crystal & space group & system & method & result \\
\hline
magnesium cadmium telluride (MgCd3Te4) & Amm2 & (010) facet, terminated by Cd2Te2 over MgCdTe2, from the bulk band edges & HSE06 & surface electron affinity 4.01 eV \\
1L-BiOI contacted by Re (0001) & - & - & r2SCAN+rVV10 & unrelaxed work of separation 0.796 J/m²; spacing 2.688 Å; work function of the contact 5.010 eV; change of vacuum level on adding the sheet -0.863 eV \\